Calculated properties

- cubic USrBa2O6 (No. 225): r²SCAN energy of the next conduction band above the lowest one 0.79 eV, effective mass (holes) 1.7 m0, density of states effective mass of holes 14 m0, N_v at 300 K 1.4e+21 cm⁻³, splitting of the top two valence bands 0.00 eV
- triclinic PuHg2Cl8 (No. 2): r2SCAN+rVV10 chlorine 3p band centre (filled states only, valence band top at zero) -1.84 eV
- CsPr2Ag3Te5 (Cmcm), at 300 K: r2SCAN+rVV10 single-grain lattice thermal conductivity κ_l (a axis, 100 nm grain) 0.77 W/m-K, lattice thermal conductivity κ_L of an individual 100 nm crystallite along the b axis 0.42 W/m-K, c-axis κ_ph within one 100 nm crystallite 0.56 W/m-K
- tetragonal Nb5Si3 (No. 140): r²SCAN α_V/3 at 300 K 5.9 ×10⁻⁶ K⁻¹, average linear CTE (300–1000 K) 6.5 ×10⁻⁶ K⁻¹, coefficient of thermal expansion at 300 K in the full quasiharmonic approximation 6.1 ×10⁻⁶ K⁻¹, electronic component α_e of the coefficient of thermal expansion 0.1 ×10⁻⁶ K⁻¹, Grüneisen parameter γ at 300 K 1.58, (∂P/∂T)_V at 300 K 3.6 MPa/K; vs expt.: linear thermal expansion coefficient 7.3 10⁻⁶/K
- orthorhombic VNa3OS3 (No. 62): HSE06 calculated E_g 2.85 eV
- cubic PuCaK2O6 (No. 225): r²SCAN convex hull distance ΔE_hull 45 meV per atom, E_coh per atom 4.76 eV atom⁻¹, D_calc 4.90 g/cm^3, formation energy with SOC -2.432 eV atom⁻¹
- hexagonal Ta3Zr3Si2B (No. 189): r²SCAN E_f -0.66 eV atom⁻¹
- hexagonal Zr2N2Se (No. 194): r2SCAN with spin–orbit coupling (remark: The undoped crystal's own electrons and holes change the coefficient by 10 μV/K or more up to 10¹⁸ per cm³ at 600 K and up to 10¹⁹ at 900 K, and the second set's often at heavier doping and lower temperature too. Those values hang on the gap, and on giving electrons and holes the same relaxation time. r2SCAN usually makes a gap too narrow) thermoelectric power of the undoped crystal at 300 K with density-of-states scattering 179 μV K⁻¹, thermoelectric power of the undoped crystal at 900 K with density-of-states scattering -134 μV K⁻¹
- C14H30CoN2O16 (P-1): HSE06 maximum magnitude of the atomic-sphere moment μ(Co) 2.66 μ_B
- orthorhombic InPO4(011)/orthorhombic K2S3(010): r2SCAN+rVV10 d_min (film–substrate) 2.49 Å, dipole potential step across the interface 1.57 eV
- triclinic YPSe2S2 (No. 2), at 300 K: r2SCAN+rVV10 κ_L along a 3.0 W/m-K, b-axis lattice thermal conductivity 2.5 W/m-K, κ_L,c 0.92 W/m-K
- Hf33.33O66.67 glass (at.%), electrons trapped by the film itself, mean over sites: r²SCAN (remark: the same calculation in HSE06 failed its lab check; a learned potential made the glass) transition level ε(0/-1) measured from the VBM 4.19 eV, transition level ε(-1/-2) measured from the VBM 4.08 eV, transition level ε(0/-2) measured from the VBM 4.14 eV
- Ge40As21Te39 glass (at.%): r2SCAN+rVV10 (remark: a learned potential made the glass; this method failed its lab check; its conductivities tend to be low) Allen-Feldman thermal conductivity at 100 K 0.152 W/m-K, Allen-Feldman thermal conductivity at 150 K 0.160 W/m-K, Allen-Feldman thermal conductivity at 200 K 0.163 W/m-K, Allen-Feldman thermal conductivity at 250 K 0.165 W/m-K, Allen-Feldman thermal conductivity at 400 K 0.167 W/m-K, Allen-Feldman thermal conductivity at 500 K 0.167 W/m-K
- CoGa contact to β-Ga2O3(100): r2SCAN with HSE06 band edges (remark: this method failed its lab check) electron barrier height 1.10 eV, hole barrier height 3.08 eV
- Ba4Ge2Te5Se3 (P1): r2SCAN+rVV10 electron effective mass along [001] 0.32 m0, electron effective mass along a 0.58 m0, electron effective mass perpendicular to the ac plane 22 m0
- orthorhombic Rh3Nd2Ge5 (No. 72): r²SCAN E_f -0.87 eV atom⁻¹
- tetragonal In2ZnGeN4 (No. 121): HSE06 calculated E_g 1.54 eV
- Si0.91Sr0.09O0.588N0.882 glass: r2SCAN+rVV10 (remark: a learned potential made the glass; this method failed its lab check; its conductivities tend to be low) Allen-Feldman thermal conductivity at 600 K 1.30 W/m-K
- cubic He (No. 223): r2SCAN+D3(BJ) (remark: doubtful: two programs disagree under rVV10) lowest zone-center optical phonon frequency (negative if imaginary) 10.96 cm-1
- monoclinic CuMgSe2O8 (No. 14): r²SCAN (remark: without LO-TO splitting) highest optical phonon frequency at Γ 942 cm-1
- orthorhombic ZnZr3C (No. 63): r²SCAN principal EFG component V_zz at the Zn site 5.27 ×10²¹ V/m², η of the EFG at Zn 0.75, magnitude of the Zn quadrupole coupling constant 15.5 MHz, highest zero-field quadrupole resonance frequency of the Zn nuclei 4.28 MHz, principal EFG component V_zz at the C site 0.24 ×10²¹ V/m², η of the EFG at C 0.60
- monoclinic CuLaTe2 (No. 10): r2SCAN+rVV10 root-mean-square displacement of tellurium atoms along a at 298 K 0.098 Å, RMS atomic displacement (Te, b axis, 298 K) 0.103 Å, Te c-axis RMS displacement at 298 K 0.107 Å
- CaVO(AsO4) (P21): r²SCAN conduction-band density-of-states effective mass 6.4 m0, effective density of states for electrons at T = 300 K 4e+20 cm⁻³, energy of the next same-spin conduction band above the lowest conduction band 0.00 eV, separation between E_c↑ and E_c↓ 0.44 eV, effective mass (holes) 1.5 m0, density of states effective mass of holes 4.6 m0
- GaV2O5 (P-1), (001) surface, ending in half a plane of O over 2 O and GaVO2: r²SCAN surface energy γ 0.79 J m⁻²